First-principles data

Calculations on PtFeNi₂ in #160 with PET-OMat-S (machine-learned potential) yield a conventional cell volume (hexagonal axes) of 150.6 Å³ and a number of formula units Z of 3.

Calculations on ordered Na₀.₅Li₀.₅SrCl₃ in #146 with PET-OMAD-S (machine-learned potential) yield a conventional cell volume (hexagonal axes) of 780.6 Å³ and a number of atoms in the cell of 30.

Calculations on PtCo₂Ge₄ in #166 with GGA-PBEsol yield a conventional cell volume (hexagonal axes, 21 atoms) of 309.5 Å³.

With GGA-PBE, we obtain for vacancy-ordered double perovskite cesium hexachloroplatinate a conventional cell volume (36 atoms) of 1189 Å³ and a volume per atom of 33.03 Å³.

With r2SCAN+U, we obtain for PbMnF₆ in #148 a conventional cell volume (hexagonal axes, Z = 3) of 369.6 Å³.

Calculations on ε-tantalum nitride in #189 with GGA-PBEsol yield a conventional cell volume of 67.27 Å³ and a number of formula units Z of 3.

With PET-OMat-S (machine-learned potential), we obtain for YNi3Al2 in Cmmm a conventional cell volume (12 atoms) of 179.3 Å³.

With GGA-PBEsol, we obtain for Y₆TaNbO₁₄ in #5 a conventional cell volume of 575.9 Å³, a number of formula units Z of 2 and a volume per atom of 13.09 Å³.

Calculations on Pt2SeTe3 in Cm with MACE-MPA-0 (machine-learned potential) yield a conventional cell volume (12 atoms) of 301.5 Å³.

Calculations on Cd₂NiO₃ in #164 with GGA-PBEsol yield a conventional cell volume of 69.19 Å³ and a number of atoms in the cell of 6.

Calculations on WMo₂Se₄Te₂ in #156 with HSE06+D3 yield a conventional cell volume (Z = 1) of 200.0 Å³.

Calculations on RbLiMgSe₂ in #119 with vdW-DF-cx yield a conventional cell volume of 263.8 Å³ and a number of atoms in the cell of 10.

Calculations on anatase-type tin dioxide with r²SCAN yield a conventional cell volume of 164.0 Å³, a number of formula units Z of 4 and a volume per atom of 13.67 Å³.

With rVV10, we obtain for TiHfCAs in #187 a conventional cell volume of 120.2 Å³ and a number of atoms in the cell of 8.

With r²SCAN, we obtain for Cs₂CuAuCl₆ in #139 a conventional cell volume of 563.9 Å³, a number of formula units Z of 2 and a volume per atom of 28.20 Å³.

With r²SCAN, we obtain for EuSnF₇ in #14 a conventional cell volume of 545.8 Å³, a number of formula units Z of 4 and a volume per atom of 15.16 Å³.

Calculations on GeSi3 in P3m1 with HISS+SOC yield a conventional cell volume of 245.5 Å³ and a number of atoms in the cell of 12.

Calculations on IrIn₄ in #229 with r²SCAN yield a conventional cell volume of 243.4 Å³ and a number of formula units Z of 2.

Calculations on Gd₃ZrO in #221 with r²SCAN yield a conventional cell volume (Z = 1) of 118.1 Å³.

With HSE, we obtain for wurtzite MgSe in P63mc a conventional cell volume (4 atoms) of 105.6 Å³ and a volume per atom of 26.40 Å³.

Calculations on CoCuGeSi in #6 with MACE-MPA-0 (machine-learned potential) yield a conventional cell volume (8 atoms) of 106.1 Å³.

Calculations on TiWC₂ in #123 with r²SCAN yield a conventional cell volume of 40.65 Å³, a number of atoms in the cell of 4 and a volume per atom of 10.16 Å³.

Calculations on TaNb₂WP₄ in #25 with optB86b-vdW yield a conventional cell volume of 123.6 Å³ and a number of atoms in the cell of 8.

With r²SCAN, we obtain for Li₂MgO₂ in #60 a conventional cell volume of 190.4 Å³ and a number of atoms in the cell of 20.